Computed values

rhombohedral KHoS2(0001)/orthorhombic Ag3PS4(100) interface
functional: r2SCAN+rVV10 with HSE06 band edges
remark: 4f levels left out
valence band offset of KHoS2 with respect to Ag3PS4: 0.65 eV
conduction band offset of KHoS2 with respect to Ag3PS4: 1.54 eV

hexagonal ZnO(0001)A/monoclinic Ag2SiS3(10-1) interface
functional: r2SCAN+rVV10 with HSE06 band edges
valence band offset of ZnO with respect to Ag2SiS3: -1.13 eV
conduction band offset of ZnO with respect to Ag2SiS3: -1.12 eV